First-principles data

- zirconium vanadium silicide ZrVSi₂ (space group P4/mmm): r²SCAN electron-phonon resistivity at 300 K 98.2 uOhm cm
- protactinium nickel antimonide PaNiSb₂ (space group P4/nmm): r²SCAN magnetic moment 0.00 μB/atom
- KHg(CO₃)F (space group P6̄): r²SCAN mean atomic volume 15.3 Å³/atom
- MgSnO₃ (magnesium metastannate) (space group R3c): r²SCAN density 5.70 g cm⁻³, cohesive energy of the solid 5.01 eV atom⁻¹
- zinc-blende CdTe (space group F-43m), +1% biaxial strain in the (001) plane: bond-order (force field) strain energy 1.007 meV per atom, half-trace of the in-plane stress tensor (compression negative) 0.471 GPa
- Ba₃(AsO₄)₂ (tribarium diarsenate) (space group R3̄m), face: (0 0 1): PET-OMat, on slabs that it relaxed and DFT didn't Wulff-averaged surface energy from slabs optimized solely with a machine-learned force field 0.47 J m-2, surface area contribution of the main facet family to the equilibrium morphology (slabs optimised with an ML potential alone) 44 %, flatness of the Wulff polyhedron from surface slabs optimised solely by an ML potential 1.54, elongation ratio of the Wulff construction (ML-potential-relaxed slabs, no DFT relaxation) 1, Wulff shape sphericity from slabs relaxed only with a machine-learned potential 0.87, Wulff-shape A_{001}/A_total (MLFF-only slab relaxation) 32 %
- C (space group Fmmm), sheet, 2 layers: rev-vdW-DF2 cleavage energy 0.38 J m-2
- yttrium palladium antimonide YPd₂Sb (space group Fm3̄m), compare: mixture: DFT-LDA V0 (LDA) 18.39 Å³/atom, LDA formation energy -0.885 eV atom⁻¹